Calculated properties

ordered Sr0.5Ca0.5Mg0.5Zn0.5 in F-43m, cubic by DFT (r2SCAN) -> lightness (L*) 82, redness (a*) -4, CIELAB b* 2, CIE 1976 a,b chroma 4
Ca3Co4Sn13 in Pm-3n by DFT (r2SCAN) -> vibrational free energy F_vib at T = 50 K 22 meV per atom, vibrational free energy F_vib at T = 100 K 16 meV per atom, vibrational free energy F_vib at T = 200 K -10 meV per atom, vibrational free energy F_vib at T = 298 K -47 meV per atom, vibrational free energy F_vib at T = 600 K -205 meV per atom, vibrational free energy F_vib at T = 1000 K -474 meV per atom
La3PdAg3 in Imm2 by DFT (r2SCAN) -> EFG tensor eigenvalue Vzz for Pd -10.8 ×10²¹ V/m², quadrupole asymmetry parameter for palladium 0.93, magnitude of the Pd quadrupole coupling constant 172 MHz, highest ν_NQR(Pd) 46.1 MHz
TaYGd2O7 in Cmcm, orthorhombic by hybrid DFT (HSE06) -> calculated Eg 5.05 eV
Tl2ScInF6 in R-3 by DFT (r2SCAN) -> EFG tensor eigenvalue Vzz for Tl -0.38 ×10²¹ V/m², quadrupole asymmetry parameter for thallium 0.00, EFG tensor eigenvalue Vzz for Sc -0.72 ×10²¹ V/m², quadrupole asymmetry parameter for scandium 0.00, magnitude of the Sc quadrupole coupling constant 3.84 MHz, highest ν_NQR(Sc) 0.822 MHz
In5P3Te3 in Pmm2, orthorhombic by r2SCAN+rVV10 -> interband ε2 at 0.5 eV 0.56, interband ε2 at 0.75 eV 0.36, interband ε2 at 1 eV 0.39, interband ε2 at 1.25 eV 1.4, interband ε2 at 1.5 eV 1.7, interband ε2 at 2 eV 4.0
AmAl3YbO7 in Cmm2, orthorhombic by DFT (r2SCAN) -> americium 6d occupation number per atom 1.0, barycentre of the filled part of the Am 6d band referenced to the Fermi energy -5.56 eV, americium 5f occupation number per atom 6.5, barycentre of the filled part of the Am 5f band referenced to the Fermi energy -0.66 eV, oxygen 2p occupation number per atom 5.1, barycentre of the filled part of the O 2p band referenced to the Fermi energy -5.40 eV
Pr2(C2O4)3·6H2O in P-1, triclinic by r2SCAN+rVV10 -> electron DOS mass mde 13 m_e, effective density of states for electrons at room temperature 1.1e+21 cm⁻³, energy separation between the two lowest conduction bands 0.14 eV, hole effective mass mh* 4.4 m_e, hole density-of-states effective mass 8.5 m_e, valence band effective density of states Nv at room temperature 6.2e+20 cm⁻³
monoclinic ZrO2, C_{O}-Hf_{Zr} complex by DFT (r2SCAN) (remark: C_O–Hf_Zr(+6) may not be converged) -> charge-state transition level (6+/4+) referenced to the VBM 1.63 eV
Zr5GeSb3 in P63/mcm, hexagonal by DFT (r2SCAN) -> EFG tensor eigenvalue Vzz for Ge 10.8 ×10²¹ V/m², quadrupole asymmetry parameter for germanium 0.00, magnitude of the Ge quadrupole coupling constant 51.3 MHz, highest ν_NQR(Ge) 8.54 MHz, EFG tensor eigenvalue Vzz for Sb 7.20 ×10²¹ V/m², quadrupole asymmetry parameter for antimony 0.67
Ni9Mn2V in P4/mmm, tetragonal by DFT (r2SCAN) -> logarithmic volume derivative of the magnetic moment 0.68, bulk modulus 201 GPa
tetragonal AgInSe2(110) on rhombohedral RbNdS2(10-14), coincidence cell 2 by r2SCAN+rVV10 -> ideal work of separation 0.545 J m-2, d_min (film–substrate) 2.52 Å, interface dipole (ID) 1.52 eV
Ba3Au2Zn in P4/mmm by DFT (r2SCAN) -> reflectance at a wavelength of 450 nm 43 %, reflectance at a wavelength of 550 nm 44 %, reflectance at a wavelength of 633 nm 49 %, reflectance at a wavelength of 650 nm 52 %
TlPtH2Cl8 in C2/m by r2SCAN+rVV10 -> absolute value of the spin moment μS at the Tl site (SOC included) 0.24 μB
HCoOCl in P63mc, spins up-down-up-down by DFT (r2SCAN) -> maximum site-projected spin moment 2.564 μB, total energy relative to the calculation initialised with parallel magnetic moments 2.694 meV per Co atom
V5Mo7 in C2/m by DFT (PBEsol) -> Debye characteristic temperature from elastic data 449.5 K